First-principles data

Au₅Sr₆P (space group Immm) / r²SCAN / colour CIELAB (L*) 72 / colour CIELAB (a*) -1 / colour CIELAB (b*) 12 / colour CIELAB (C*) 12